First-principles data

With r2SCAN, we obtain for YRh₂B₂ (yttrium rhodium boride) (I4/mmm) a formation enthalpy of -0.75 eV per atom. Calculations on the CoAl(110)/corundum-structured Al₂O₃(011̄2) interface with r²SCAN+rVV10 (remark: this method failed a lab check: a work of adhesion's change between two substrates) yield an interfacial work of separation of 1.40 J m-2, a W_ad (capped at 2γ_metal) of 1.40 J m-2 and a Young's contact angle of 118 °. With r2SCAN, we obtain for La₈CoNiPt₂ intermetallic (P2/m) a magnitude of the Ni quadrupole coupling constant of 17.1 MHz and a highest ν_NQR(Ni) of 9.18 MHz. Calculations on RaHfN₂ (radium hafnium nitride) (Pna2₁) with r2SCAN yield a formation enthalpy of -1.43 eV per atom.